Calculated properties

GGA-PBEsol predicts that CdTlAsSe in R3m has a V/N of 29.3 Å³/atom. r²SCAN predicts that TlSr2AtO6 in R3 has a V/N of 15.5 Å³/atom.